CuMnRuO6 (copper manganese ruthenium oxide) in P-31c, trigonal
functional: HSE
calculated least direct gap: 0.30 eV

Sr2TeF2 in P-3m1, trigonal
functional: HSE
calculated least direct gap: 2.63 eV

PdSe in P42/mbc
functional: GGA-PBEsol
calculated least direct gap: 0.27 eV

MgB2O4 in C2/c, monoclinic
functional: r²SCAN
calculated least direct gap: 7.89 eV

MgGaTiO4 (magnesium gallium titanium oxide) in P4122, tetragonal
functional: HSE
calculated least direct gap: 2.54 eV

C11H12N2O2 in P-1, triclinic
functional: HSE
calculated least direct gap: 3.97 eV
calculated band gap with spin-orbit coupling: 3.97 eV

CuAu-I ordered InGaAs2 in P-4m2
functional: GW (G0W0 from r2SCAN)
calculated least direct gap: 0.70 eV
quasiparticle weight at valence top: 0.74
quasiparticle weight at conduction bottom: 0.76
calculated band gap with spin-orbit coupling: 0.60 eV
calculated least direct gap with spin-orbit coupling: 0.60 eV
observed: Ga0.5In0.5As (alloy, F-43m): band gap = 0.72 eV (polycrystal, 300 K, direct, n = 5e16 to 2.5e18 cm-3, photoconductivity), band gap = 0.75 eV

RbMnRhCl6 in P312
functional: HSE
calculated least direct gap: 3.28 eV

Rb3As2Br6Cl3 in P-3m1, trigonal
functional: r2SCAN+rVV10
calculated least direct gap: 2.14 eV

BeGa2O4 (beryllium gallium oxide) in Fd-3m, cubic
functional: r²SCAN
calculated least direct gap: 4.82 eV

perovskite ZrCaS3
functional: HSE
calculated least direct gap: 2.03 eV
calculated band gap with spin-orbit coupling: 2.01 eV

BiRbSiS4 in P21/c, monoclinic
functional: HSE
calculated least direct gap: 2.86 eV
calculated band gap with spin-orbit coupling: 2.23 eV
calculated least direct gap with spin-orbit coupling: 2.38 eV

AcMn2SnO6 (actinium manganese tin oxide) in P1, triclinic
functional: HSE
calculated least direct gap: 2.71 eV
calculated band gap with spin-orbit coupling: 2.60 eV

Ga3O3(PO4) in R3m
functional: HSE
calculated least direct gap: 5.43 eV
calculated band gap with spin-orbit coupling: 5.43 eV

Tl3YU2Se6 (thallium yttrium uranium selenide) in C2/m, monoclinic
functional: HSE
calculated least direct gap: 1.45 eV

Al4Sb3As in P-43m, cubic
functional: HSE
calculated least direct gap: 1.57 eV
calculated band gap with spin-orbit coupling: 1.22 eV
calculated least direct gap with spin-orbit coupling: 1.37 eV

α-MoHg2O4
functional: HSE
calculated least direct gap: 2.56 eV
calculated band gap with spin-orbit coupling: 2.46 eV

SrBeZr2N4 (strontium beryllium zirconium nitride) in Cmcm, orthorhombic
functional: HSE
calculated least direct gap: 1.70 eV
calculated band gap with spin-orbit coupling: 1.47 eV

ZnV3P4O14 in P21/c, monoclinic
functional: HSE
calculated least direct gap: 2.64 eV

LiRhF6 (lithium rhodium fluoride) in R-3, rhombohedral
functional: HSE
calculated least direct gap: 2.02 eV

LiK2AsO4 in C2/m, monoclinic
functional: HSE
calculated least direct gap: 5.93 eV
calculated band gap with spin-orbit coupling: 5.93 eV

MnPtHfO6 (manganese platinum hafnium oxide) in P42nm, tetragonal
functional: r2SCAN+U
calculated least direct gap: 1.19 eV
calculated band gap with spin-orbit coupling: 0.93 eV

Li4MgMnN4 (lithium magnesium manganese nitride) in Pmmn, orthorhombic
functional: r2SCANh
calculated least direct gap: 1.08 eV
density: 2.69 g/cm³
energy above competing phases: 102 meV/atom

Lu2UO6 (lutetium uranium oxide) in P42/mnm, tetragonal
functional: HSE
calculated least direct gap: 3.95 eV